With r2SCAN+U, we obtain for CaCoTeO₅ (#15) a conventional cell volume of 417.9 Å³ and a number of formula units Z of 4.